Simulation summary

Crystal & Space group & Theory & Result \\
\hline
AgSnSb & P3m1, no. 156 & LDA & D(E) averaged from about 0.2 eV below to about 0.2 eV above E$_{F}$ 0.473 states/eV per atom; avg. Fermi velocity v$_{F}$ 9.934 10⁵ m/s \\
YMg$_{11}$Au & C2/m, no. 12 & r²SCAN & Drude plasma energy ħΩ_p 4.33 eV; Fermi-surface rms average of v$_{F}$ 6.54 ×10⁵ m/s; bulk resistivity × electron mean free path 18.5 ×10⁻¹⁶ Ω m²; minimum unscreened plasma frequency 3.99 eV; maximum Drude plasma frequency 4.92 eV; ρλ along the most favorable axis 15.0 ×10⁻¹⁶ Ω m² \\